SeS2 [#5] | r2SCAN+SOC | undoped carriers of each sign (900 K): 6.8e+15 per cm³
Ta2VMn [#123] | r2SCAN | quadrupole coupling size (V): 1.82 MHz | highest NQR line (V): 0.390 MHz | field gradient Vzz (Mn): -1.69 ×10²¹ V/m² | field gradient's asymmetry (Mn): 0.00 | quadrupole coupling size (Mn): 13.5 MHz | highest NQR line (Mn): 4.05 MHz
BaMg4Ag2Zn [R-3m] | r2SCAN | net moment: 0.00 μB/atom
Y12Rh6In [#204] | r2SCAN | mean Bader charge (Y): 1.32 e | mean Bader charge (Rh): -2.02 e | mean Bader charge (In): -2.44 e
Cs3K3Br2ClI3 [#8] | LDA | mean electron mass: 0.35 m_e
ordered LaAs0.8Sb0.2 [#139], +1.5% (001) biaxial strain | PBEsol | volume: 30.3 Å³/atom
Cu2Ga2SeTe3 [Fmm2] | r2SCAN | volume: 25.9 Å³/atom
post-perovskite MgGeO3 [Cmcm] | PBEsol | shear modulus (Hill average): 73.12 GPa | Young's modulus (Hill average): 193.3 GPa | Poisson's ratio (Hill average): 0.322 | longitudinal speed of sound in a polycrystal: 7.303 km/s | transverse speed of sound in a polycrystal: 3.740 km/s; vs experimental value: MgGeO3 (ilmenite structure, R-3): longitudinal speed of sound 7.97 km/s (polycrystal), transverse speed of sound 4.21 km/s (polycrystal)